## ZrTiF₆ (space group Fm3̄m)
r2SCAN meta-GGA results
volume of the conventional unit cell: 553.6 Å³
number of formula units Z: 4

## AgIn₅Se₈ (space group F4̄3m)
PET-OMAD-S (machine-learned potential) results
cell volume (56 atoms): 1458 Å³
volume per atom: 26.04 Å³

## PuIn₃ (space group Pm3̄m)
r2SCAN meta-GGA results
conventional cell volume (4 atoms): 100.5 Å³

## ordered CeMnSi₀.₂₅Ge₀.₇₅ (space group I4mm)
HSE06 hybrid DFT results
cell volume V (24 atoms): 452.4 Å³
volume per atom: 18.85 Å³

## TaVAuC (space group P3̄m1)
r2SCAN meta-GGA results
unit-cell volume (Z = 2): 109.7 Å³

## ordered Mg₀.₅Cd₀.₂₅Zn₀.₂₅O (space group P4/mmm)
MACE-MPA-0 (machine-learned potential) results
unit cell volume: 88.26 Å³
number of atoms in the cell: 8

## K₂CdGeSe₄ (space group I4̄)
SevenNet-0+D3(BJ) (machine-learned potential) results
conventional cell volume (16 atoms): 469.0 Å³

## HfWIn4 (space group F-43m)
PET-OMat-S (machine-learned potential) results
unit cell volume: 515.2 Å³
number of formula units Z: 4

## SbS₂ (space group C2/m)
optB86b-vdW results
cell volume: 276.2 Å³
number of formula units Z: 4
volume per atom: 23.02 Å³

## gallium(III) antimonide-I
DFT (PBEsol) results
conventional cell volume (8 atoms): 228.5 Å³
volume per atom: 28.56 Å³

## AcSi2H (space group P3m1)
r2SCAN meta-GGA results
conventional cell volume (Z = 1): 73.60 Å³

## C₁₈H₁₂N₂Se₂ (space group C2)
rVV10 results
unit cell volume (68 atoms): 745.7 Å³